First-principles data

Compound  Symmetry  Case  Functional  Remark  Result
ScNbFeGe2  C2/m  -  PBEsol+DMFT  -  electronic specific-heat coefficient γ 11.735 mJ/(mol K²)
orthorhombic Sc<sub>2</sub>Zn<sub>4</sub>Al<sub>3</sub>  Cmce  -  r2SCAN meta-GGA  -  E above hull 81 meV per atom; cohesive energy per atom 3.06 eV per atom; total density of states (TDOS) at E<sub>F</sub> 0.59 per eV per atom; unrenormalized Sommerfeld coefficient γ<sub>0</sub> 12.51 mJ/(mol K²); density ρ 4.74 g cm⁻³
tetragonal RuIrGa<sub>2</sub>  P4/mmm  -  DFT (PBEsol)  -  mean linear thermal expansivity at 300 K 10.03 ×10⁻⁶ K⁻¹; Gruneisen gamma at 300 K 2.455; constant-pressure heat capacity at 300 K 97.52 J/(mol K); entropy at 298.15 K 134.44 J/(mol K)
rhombohedral perovskite LaCuO<sub>3</sub>  -  -1.2% uniaxial deformation along [11-20]  PBEsol+DMFT  -  electronic specific-heat coefficient γ 3.585 mJ/(mol K²)
Zr5CoRu4  P4/mmm  -  r2SCAN meta-GGA  -  E above hull 6 meV per atom; cohesive energy per atom 6.47 eV per atom; total density of states (TDOS) at E<sub>F</sub> 0.35 per eV per atom; unrenormalized Sommerfeld coefficient γ<sub>0</sub> 8.2 mJ/(mol K²); density ρ 8.88 g cm⁻³
rhombohedral Hf<sub>2</sub>V<sub>3</sub>Co  R-3m  -  r²SCAN, harmonic  -  ratio of upper to lower edge energy of the lowest-energy phonon gap with the r2SCAN meta-GGA (taken as 1 if gapless) 1; phonon zero-point energy computed with the r2SCAN functional 33.8 meV per atom; DFT (r2SCAN) vibrational entropy at T = 298 K 186.0 J/(mol K)
hexagonal BaZnSi  P6<sub>3</sub>/mmc  -  a learned potential, harmonic, at constant volume, on a structure that the potential relaxed and DFT didn't  -  constant-volume heat capacity C<sub>V</sub> at 298 K (MLIP, harmonic approximation) 71.1 J/(mol K)
MgZr2Cu2  P4/mbm  -  r2SCAN meta-GGA  -  E above hull 16 meV per atom; cohesive energy per atom 4.31 eV per atom; total density of states (TDOS) at E<sub>F</sub> 0.76 per eV per atom; unrenormalized Sommerfeld coefficient γ<sub>0</sub> 9.00 mJ/(mol K²); density ρ 6.14 g cm⁻³
orthorhombic CrAs<sub>2</sub>  Cmc2<sub>1</sub>  -  PBEsol+DMFT  -  electronic specific-heat coefficient γ 4.266 mJ/(mol K²)
orthorhombic Sr<sub>4</sub>Pd<sub>5</sub>As<sub>5</sub>  Cmcm  -  r2SCAN meta-GGA  -  E above hull 0.0 meV per atom; cohesive energy per atom 4.01 eV per atom; total density of states (TDOS) at E<sub>F</sub> 0.35 per eV per atom; unrenormalized Sommerfeld coefficient γ<sub>0</sub> 11.5 mJ/(mol K²); density ρ 6.74 g cm⁻³
trigonal MgSiN<sub>2</sub>  P3m1  -  DFT (PBEsol)  -  entropy at 298.15 K 47.76 J/(mol K)
trigonal Pr<sub>3</sub>HfAs<sub>2</sub>F<sub>7</sub>  P-3  -  a learned potential, harmonic, at constant volume, on a structure that the potential relaxed and DFT didn't  -  constant-volume heat capacity C<sub>V</sub> at 298 K (MLIP, harmonic approximation) 290 J/(mol K)
SrCa3Se4  Pm-3m  -  PET-OMAD-S (machine-learned potential)  -  mean linear thermal expansivity at 300 K 16.09 ×10⁻⁶ K⁻¹; Gruneisen gamma at 300 K 1.588; constant-pressure heat capacity at 300 K 196.24 J/(mol K); entropy at 298.15 K 296.96 J/(mol K)
tetragonal RuIr<sub>2</sub>Cu  P4/mmm  -  PBEsol+DMFT  -  electronic specific-heat coefficient γ 7.552 mJ/(mol K²)
indium zinc oxide glass (In<sub>0.75</sub>Zn<sub>0.25</sub>O<sub>1.375</sub>)  -  -  r²SCAN+rVV10  a learned potential made the glass  vibrational entropy (300 K) 2.75 k_B per atom; zero-point vibrational energy 58.8 meV per atom
tetragonal NbCuGe  I4/mmm  -  r2SCAN meta-GGA  -  E above hull 14 meV per atom; cohesive energy per atom 5.07 eV per atom; total density of states (TDOS) at E<sub>F</sub> 0.23 per eV per atom; unrenormalized Sommerfeld coefficient γ<sub>0</sub> 1.59 mJ/(mol K²); density ρ 8.60 g cm⁻³
Ru2Si  Fm-3m  -  PBEsol+DMFT  -  electronic specific-heat coefficient γ 9.573 mJ/(mol K²)
monoclinic MgPt<sub>3</sub>B  C2  -  r2SCAN meta-GGA  -  E above hull 29 meV per atom; cohesive energy per atom 5.59 eV per atom; total density of states (TDOS) at E<sub>F</sub> 0.27 per eV per atom; unrenormalized Sommerfeld coefficient γ<sub>0</sub> 3.15 mJ/(mol K²); density ρ 14.67 g cm⁻³; E<sub>form</sub> (SOC) -0.566 eV per atom
monoclinic Hf<sub>2</sub>Zr<sub>2</sub>Co<sub>2</sub>In<sub>5</sub>  P2/m  -  r2SCAN meta-GGA  -  E above hull 1 meV per atom; cohesive energy per atom 4.52 eV per atom; total density of states (TDOS) at E<sub>F</sub> 0.31 per eV per atom; unrenormalized Sommerfeld coefficient γ<sub>0</sub> 8.0 mJ/(mol K²); density ρ 9.26 g cm⁻³; E<sub>form</sub> (SOC) -0.387 eV per atom
trigonal SrIn<sub>2</sub>Ge<sub>2</sub>  P-3m1  -  r2SCAN meta-GGA  -  E above hull 0.0 meV per atom; cohesive energy per atom 3.28 eV per atom; total density of states (TDOS) at E<sub>F</sub> 0.07 per eV per atom; unrenormalized Sommerfeld coefficient γ<sub>0</sub> 0.85 mJ/(mol K²); density ρ 5.74 g cm⁻³
hexagonal Fe<sub>3</sub>SiTe<sub>2</sub>  P6<sub>3</sub>/mmc  -  PBEsol+DMFT  -  electronic specific-heat coefficient γ 88.20 mJ/(mol K²)
HfZrO4  P-1  -  harmonic phonons in HSE06 (as a correction to r²SCAN's)  -  HSE06 vibrational entropy S<sub>vib</sub> at 298 K 106.2 J/(mol K); heat capacity at 298 K in the harmonic approximation (HSE06) 112.2 J/(mol K); high-to-low edge ratio of the lowest-lying vibrational band gap with the HSE06 hybrid functional (1 for a gapless spectrum) 1; HSE06 hybrid-functional frequency of the top Gamma-point mode excluding the LO shift 766 cm^-1; largest imaginary phonon frequency (HSE06, given as negative, 0 if none) 0 cm^-1; wavenumber of the lowest-lying q = 0 optical phonon at the HSE06 level (negative for an unstable mode) 108 cm^-1
monoclinic Sc<sub>4</sub>Rh<sub>2</sub>Pt<sub>3</sub>  C2/m  -  r2SCAN meta-GGA  -  E above hull 86 meV per atom; cohesive energy per atom 5.98 eV per atom; total density of states (TDOS) at E<sub>F</sub> 0.40 per eV per atom; unrenormalized Sommerfeld coefficient γ<sub>0</sub> 8.46 mJ/(mol K²); density ρ 10.62 g cm⁻³; E<sub>form</sub> (SOC) -1.073 eV per atom
tetragonal SrBiUO<sub>2</sub>  I4mm  -  r2SCAN meta-GGA  -  E above hull 52 meV per atom; cohesive energy per atom 5.61 eV per atom; total density of states (TDOS) at E<sub>F</sub> 0.31 per eV per atom; unrenormalized Sommerfeld coefficient γ<sub>0</sub> 3.65 mJ/(mol K²); density ρ 8.54 g cm⁻³; E<sub>form</sub> (SOC) -2.590 eV per atom